DFT results

Crystal	Space group	Theory	Result
NbSc₂Mg₂	I4/mmm	PBEsol+DMFT	maximum long-time d-shell magnetic moment in the paramagnetic phase 0.118 Bohr magnetons; largest instantaneous d-shell moment m_inst 1.787 Bohr magnetons; quasiparticle mass enhancement 1/Z 1.032
HfNb4Sb4	I4/m	r²SCAN	size of the Nb NMR quadrupolar coupling C_Q 34.6 MHz; maximum niobium nuclear quadrupole resonance (NQR) frequency 5.68 MHz; zz component of the Sb electric-field-gradient tensor in its principal axis system -14.1 ×10²¹ V/m²; EFG asymmetry parameter η at the Sb site 0.07; size of the Sb NMR quadrupolar coupling C_Q 186 MHz; maximum antimony nuclear quadrupole resonance (NQR) frequency 55.6 MHz